{"formula": "monoclinic Mg4STe3", "sg": "Cm", "xc": "GGA-PBEsol", "cell volume V [Å³]": 486.7, "number of formula units Z": 2, "volume per atom [Å³]": 30.42}
{"formula": "NaBa2Cd6", "sg": "I41/amd", "xc": "r²SCAN", "cell volume V [Å³]": 1039, "number of formula units Z": 4}
{"formula": "monoclinic Ga2V2O7", "sg": "C2/m", "xc": "r2SCAN+rVV10", "cell volume V [Å³]": 251.9, "number of atoms in the cell": 22}
{"formula": "monoclinic Co4HfZrSi4", "sg": "C2/m", "xc": "GGA-PBE", "cell volume V [Å³]": 268.8, "number of formula units Z": 2}
{"formula": "Cs2IrClBr5", "sg": "I4mm", "xc": "HSE06", "cell volume V (18 atoms) [Å³]": 645.5}
{"formula": "trigonal AlB2N2Sb", "sg": "P3m1", "xc": "PET-MAD-S 1.6 (machine-learned potential)", "cell volume V (6 atoms) [Å³]": 68.24}
{"formula": "orthorhombic ordered In0.5Al0.5N", "sg": "Pmc2_1", "xc": "PET-OMat-S (machine-learned potential)", "cell volume V [Å³]": 104.7, "number of atoms in the cell": 8, "volume per atom [Å³]": 13.09}
{"formula": "trigonal CaZn2Bi2", "sg": "P-3m1", "xc": "r2SCAN+SOC", "cell volume V [Å³]": 137.1, "number of formula units Z": 1}
{"formula": "tetragonal NaCuC2", "sg": "P4/mmm", "xc": "r2SCAN+SOC", "cell volume V [Å³]": 68.18, "number of formula units Z": 1}
{"formula": "LaZn9Ga3", "sg": "C2/m", "xc": "r²SCAN", "cell volume V [Å³]": 428.7, "number of atoms in the cell": 26}
{"formula": "Ga3AlPAs3", "sg": "Pmm2", "xc": "GGA-PBEsol", "cell volume V [Å³]": 176.5, "number of formula units Z": 1}
{"formula": "orthorhombic LaY2Si4", "sg": "Immm", "xc": "r²SCAN", "cell volume V (Z = 2) [Å³]": 302.5, "volume per atom [Å³]": 21.61}
{"formula": "monoclinic CoFe3(PO4)4", "sg": "Pm", "xc": "r2SCAN+U", "cell volume V [Å³]": 273.4, "number of formula units Z": 1, "volume per atom [Å³]": 11.39}
{"formula": "A15 triniobium aluminide", "sg": "Pm-3n", "xc": "r2SCAN+rVV10", "cell volume V (Z = 2) [Å³]": 138.3}
{"formula": "cubic Sc3ZnC", "sg": "Pm-3m", "xc": "HSEsol", "cell volume V (5 atoms) [Å³]": 89.16}
{"formula": "CsAlSe2", "sg": "C2/c", "xc": "AM05", "cell volume V (Z = 4) [Å³]": 565.6}